* GaAlAsSb in P3m1: MACE-MPA-0 (machine-learned potential) unit cell volume 212.7 Å³, number of formula units Z 2
* Mg₃Mn₂HgS₆ in P3m1: PET-OMat-S (machine-learned potential) (remark: not the ground state) conventional cell volume 280.9 Å³, number of formula units Z 1, volume per atom 23.41 Å³
* Al₄GaP₅ in Cm: MACE-MPA-0+D3(BJ) (machine-learned potential) unit-cell volume 403.4 Å³, number of atoms in the cell 20
* Ta₂W₃C₄ in P6₃/mmc: r²SCAN unit cell volume (Z = 2) 205.0 Å³, volume per atom 11.39 Å³
* silver fluoroborate in I4₁/a: PBE cell volume (24 atoms) 318.7 Å³
* Na₂HgMnBr₆ in R3: r²SCAN+U+rVV10 cell volume (hexagonal axes) 833.1 Å³, number of formula units Z 3
* KAgHg(CN)3 in C2/m: r²SCAN+rVV10 conventional cell volume 668.9 Å³, number of atoms in the cell 36
* HgBO₂ in P2₁/c: r²SCAN+rVV10 unit cell volume (Z = 4) 225.8 Å³
* CdZn₃Te₄ in P3m1: Stillinger-Weber (force field) unit cell volume 237.5 Å³, number of atoms in the cell 8
* Si₅As₃H in P2₁/m: r²SCAN+rVV10 cell volume V (18 atoms) 380.7 Å³, volume per atom 21.15 Å³
* Pb₂SiGe₃ in Cm: PET-OMat-S (machine-learned potential) unit cell volume 346.8 Å³, number of formula units Z 2, volume per atom 28.90 Å³
* InGaAlSb₃ in P3m1: PBEsol unit cell volume 184.4 Å³, number of atoms in the cell 6
* zinc metasilicate in R3c: PBEsol+U unit-cell volume (hexagonal axes, Z = 6) 253.2 Å³
* LiOs₂P₂ in I4/mmm: PBE cell volume 150.5 Å³, number of atoms in the cell 10
* Zn2HgTe3 in I212121: PBEsol volume of the unit cell 643.6 Å³, number of atoms in the cell 24
* InNbO4 in Cmmm: MACE-MPA-0 (machine-learned potential) volume of the unit cell (12 atoms) 155.6 Å³
* LiSr₂CuO₄ in P4/mmm: r²SCAN+rVV10 cell volume V 103.6 Å³, number of formula units Z 1, volume per atom 12.95 Å³
* Sr₄As₃ in Pbam: r²SCAN+rVV10 unit cell volume (Z = 8) 1699 Å³
* Tl₂TaSI₅ in I4mm: r²SCAN unit cell volume (Z = 2) 691.7 Å³, volume per atom 38.43 Å³
* Sc₄YN₅ in I4/mmm: PET-OMAD-S (machine-learned potential) unit cell volume 236.7 Å³, number of atoms in the cell 20
* ellisite (Tl₃AsS₃): MACE-MPA-0 (machine-learned potential) unit cell volume (hexagonal axes) 603.3 Å³, number of atoms in the cell 21, volume per atom 28.73 Å³
* Zr₂TiPt in P4/mmm: r²SCAN unit cell volume 77.48 Å³, number of atoms in the cell 4
* LuPdAu in I4mm: r²SCAN volume of the unit cell 114.0 Å³, number of atoms in the cell 6
* HfSn2 in P6222: r²SCAN cell volume 200.4 Å³, number of formula units Z 3, volume per atom 22.27 Å³
* Cr₂W₂O₉ in R3̄c: r²SCAN+U unit-cell volume (hexagonal axes) 824.5 Å³, number of atoms in the cell 78
* CrMoO3 in R-3: r²SCAN+U cell volume (hexagonal axes, 30 atoms) 324.0 Å³
* C6H8Cl2N2Ni in P2/c: r²SCAN+rVV10 unit cell volume (Z = 2) 407.1 Å³
* Cu₂WBr₆ in R3̄: rVV10 (remark: doubtful) cell volume V (hexagonal axes) 703.5 Å³, number of formula units Z 3
* GeSi₃ in C2/m: r²SCAN+rVV10 unit cell volume 329.8 Å³, number of formula units Z 4
* MgZn₇Si₄ in P4̄3m: PBEsol cell volume V (12 atoms) 202.9 Å³
* OsO₂Br₂ in I4/mmm: r²SCAN+rVV10 conventional cell volume 205.6 Å³, number of atoms in the cell 10
* La₃Cu₄Si₄ in Immm: r²SCAN volume of the unit cell 426.8 Å³, number of atoms in the cell 22